DFT results

formula & space group & system & functional & remark & result \\
\hline
ZnPt₂Mo & P4/mmm & - & HSE12+SOC & - & lowest zone-centre optic mode frequency (negative when imaginary) 92.38 cm^-1 \\
YIrGe2 & Immm & - & r2SCAN & - & theoretical density 9.34 g/cm^3; formation energy with respect to competing phases -29 meV per atom; cohesive energy Ec 5.63 eV atom⁻¹; electronic density of states at the Fermi level N(EF) 0.29 per eV per atom \\
GaSb₃STe₅ & R3m & pressurized to 4 GPa & r2SCAN & - & density of electronic states g(E) within roughly 0.2 eV on either side of the Fermi level 0.134 states/eV per atom \\
Bi₂Mg₂Ca & P3̄m1 & using the r2SCAN-rVV10 relaxed structure & HSE06 & - & calculated band gap Eg 1.1 eV \\
SnPtTh & F4̄3m & - & HSE06 & - & electronic part of the relative permittivity (εel) 19.2; index of refraction 4.38; birefringence Δn 0.000; electronic zero-frequency reflectivity R(0) 0.395; electronic polarizability 16.1 Å³ per formula unit \\
Ti2Nb3Pd & P-1 & - & r2SCAN & - & magnetization M 0.0 μB/atom \\
PdIrLaP₂ & P4/nmm & - & r2SCAN & - & absorptive part ε2 of the interband dielectric function averaged from 800 to 2500 nm 23 \\
Nb₂CaSr₃O₉ & P2₁/c & - & r2SCAN & - & me* 1.30 m0 \\
Al₃AgAs₂Se₂ & P4̄m2 & F-on-Se substitution & r²SCAN with HSE06 band edges & - & (+1/−1) thermodynamic transition level above the valence band edge 0.91 eV; (+1/−1) thermodynamic transition level below the conduction band edge 1.16 eV \\
Sc3Ru2Zn & P4/mmm & - & r2SCAN & - & dNN(Sc–Ru) 2.72 Å; dNN(Sc–Zn) 2.91 Å \\
V3WIr4 & Cmmm & - & r2SCAN & - & V 3d contribution to N(EF) in states per eV per V atom 1.16; W 5d contribution to N(EF) in states per eV per W atom 0.51; Ir 5d contribution to N(EF) in states per eV per Ir atom 0.35 \\
CdZn₃SSe₂Te & P1 & uniaxial strain ∥ [001]: +1.6%, transverse dimensions constant & PBEsol & doubtful & relative permittivity εr (electronic contribution, averaged over directions) 7.785; direction-averaged n(0) 2.790 \\